Calculated properties

We ran r2SCAN meta-GGA on Ca2AgSi [P21/m] and found that its energy above hull is 60 meV/atom, its cohesive energy is 3.33 eV/atom, its states at Fermi level is 0.59 per eV per atom, its unenhanced Sommerfeld coefficient is 5.56 mJ/(mol K²) and its density is 3.51 g/cm³. When K2NiBr6 [Fm-3m] is calculated with r²SCAN+U+rVV10, the energy above hull is 110 meV/atom, the states at Fermi level is 0.50 per eV per atom, the unenhanced Sommerfeld coefficient is 10.62 mJ/(mol K²) and the density is 4.08 g/cm³. When TiH2S [R3m] is calculated with r2SCAN meta-GGA, the energy above hull is 61 meV/atom, the cohesive energy is 3.85 eV/atom, the states at Fermi level is 0.10 per eV per atom, the unenhanced Sommerfeld coefficient is 0.92 mJ/(mol K²) and the density is 3.66 g/cm³. When Sr2IrCu [R3m] is calculated with r²SCAN+rVV10, the energy above hull is 18 meV/atom, the cohesive energy is 4.06 eV/atom, the states at Fermi level is 0.51 per eV per atom, the unenhanced Sommerfeld coefficient is 4.84 mJ/(mol K²), the density is 5.87 g/cm³ and the formation energy with spin-orbit coupling is -0.141 eV/atom. We ran r2SCAN meta-GGA on FeNi3P2 [Ibam] and found that its energy above hull is 67 meV/atom, its cohesive energy is 4.65 eV/atom, its states at Fermi level is 0.26 per eV per atom, its unenhanced Sommerfeld coefficient is 3.66 mJ/(mol K²) and its density is 7.30 g/cm³. We ran r2SCAN meta-GGA on Sc2FePt3Si4 [P-4m2] and found that its energy above hull is 70 meV/atom, its cohesive energy is 5.75 eV/atom, its states at Fermi level is 0.46 per eV per atom, its unenhanced Sommerfeld coefficient is 10.9 mJ/(mol K²), its density is 8.87 g/cm³ and its formation energy with spin-orbit coupling is -0.906 eV/atom. We ran r2SCAN meta-GGA on ZrMn6Ge6 [Immm] and found that its energy above hull is 21 meV/atom, its cohesive energy is 3.98 eV/atom, its states at Fermi level is 0.35 per eV per atom, its unenhanced Sommerfeld coefficient is 10.8 mJ/(mol K²) and its density is 7.69 g/cm³. When Ca3Ag8Zn3 [Immm] is calculated with r2SCAN meta-GGA, the energy above hull is 40 meV/atom, the cohesive energy is 2.60 eV/atom, the states at Fermi level is 0.41 per eV per atom, the unenhanced Sommerfeld coefficient is 13.7 mJ/(mol K²) and the density is 6.80 g/cm³.